DFT results

Formula, Symmetry, Functional, Remark, Result
PtMn3, Pm-3m, DFT (PBE), not the ground state, unit cell volume 48.45 Å³; number of atoms in the cell 4
rhombohedral AuCu3ZrLi, R3m, MS0, -, volume of the unit cell (hexagonal axes) 262.7 Å³; number of atoms in the cell 18